Computed values

magnesium scandium telluride (MgSc6Te8) (Fm-3m, #225) by r2SCAN+rVV10 → electric field gradient Vzz at Mg 0.00 ×10²¹ V/m², electric field gradient Vzz at Sc -0.24 ×10²¹ V/m², Sc quadrupolar asymmetry parameter ηQ 0.81, absolute value of the nuclear quadrupole coupling constant of scandium 1.29 MHz, max. NQR freq. (Sc) 0.256 MHz
strontium indium tin chloride (SrIn2SnCl6) (R3, #146) by r2SCAN+rVV10 → electric field gradient Vzz at Sr 2.63 ×10²¹ V/m², Sr quadrupolar asymmetry parameter ηQ 0.00, absolute value of the nuclear quadrupole coupling constant of strontium 19.4 MHz, max. NQR freq. (Sr) 3.23 MHz, electric field gradient Vzz at Sn -4.05 ×10²¹ V/m², Sn quadrupolar asymmetry parameter ηQ 0.00
Cs2Nb3O5F7 (C2/c, #15) by r²SCAN → electric field gradient Vzz at Cs 6.56 ×10²¹ V/m², Cs quadrupolar asymmetry parameter ηQ 0.72, absolute value of the nuclear quadrupole coupling constant of cesium 0.544 MHz, max. NQR freq. (Cs) 0.110 MHz
Ca-Rh-Pd compound Ca4RhPd (C2/c, #15) by r²SCAN → electric field gradient Vzz at Rh -10.2 ×10²¹ V/m², Rh quadrupolar asymmetry parameter ηQ 0.39, electric field gradient Vzz at Pd 4.21 ×10²¹ V/m², Pd quadrupolar asymmetry parameter ηQ 0.58, absolute value of the nuclear quadrupole coupling constant of palladium 67.1 MHz, max. NQR freq. (Pd) 19.0 MHz
La4PdAu (P4/mcc) by r²SCAN → electric field gradient Vzz at Pd -3.05 ×10²¹ V/m², Pd quadrupolar asymmetry parameter ηQ 0.00
La2Ir4Sn3Sb (P-4m2) by r²SCAN → electric field gradient Vzz at La 4.57 ×10²¹ V/m², La quadrupolar asymmetry parameter ηQ 0.45, absolute value of the nuclear quadrupole coupling constant of lanthanum 22.8 MHz, max. NQR freq. (La) 4.78 MHz, electric field gradient Vzz at Sb -9.71 ×10²¹ V/m², Sb quadrupolar asymmetry parameter ηQ 0.00
HfTa3Co2 (Fmm2) by r²SCAN → electric field gradient Vzz at Hf 20.2 ×10²¹ V/m², Hf quadrupolar asymmetry parameter ηQ 0.43, absolute value of the nuclear quadrupole coupling constant of hafnium 1647 MHz, max. NQR freq. (Hf) 346 MHz, electric field gradient Vzz at Co 1.11 ×10²¹ V/m², Co quadrupolar asymmetry parameter ηQ 0.55
NaAgZr2F11 (P-1) by r²SCAN → electric field gradient Vzz at Zr 8.09 ×10²¹ V/m², Zr quadrupolar asymmetry parameter ηQ 0.37, absolute value of the nuclear quadrupole coupling constant of zirconium 34.4 MHz, max. NQR freq. (Zr) 10.1 MHz
YSc3Ga2 (Pmc21) by r²SCAN → electric field gradient Vzz at Y 2.64 ×10²¹ V/m², Y quadrupolar asymmetry parameter ηQ 0.97
C13H9BrN4 (Cc) by r2SCAN+rVV10 → electric field gradient Vzz at Br 73.3 ×10²¹ V/m², Br quadrupolar asymmetry parameter ηQ 0.07, absolute value of the nuclear quadrupole coupling constant of bromine 547 MHz, max. NQR freq. (Br) 274 MHz
NiRh2Pt9 (P4/mmm) by r²SCAN → electric field gradient Vzz at Ni -4.73 ×10²¹ V/m², Ni quadrupolar asymmetry parameter ηQ 0.00, absolute value of the nuclear quadrupole coupling constant of nickel 18.5 MHz, max. NQR freq. (Ni) 9.26 MHz, electric field gradient Vzz at Rh -0.68 ×10²¹ V/m², Rh quadrupolar asymmetry parameter ηQ 0.00
TiNbCAs (P63mc) by r²SCAN → electric field gradient Vzz at Ti 0.63 ×10²¹ V/m², Ti quadrupolar asymmetry parameter ηQ 0.00, absolute value of the nuclear quadrupole coupling constant of titanium 3.78 MHz, max. NQR freq. (Ti) 0.811 MHz, electric field gradient Vzz at Nb -0.83 ×10²¹ V/m², Nb quadrupolar asymmetry parameter ηQ 0.00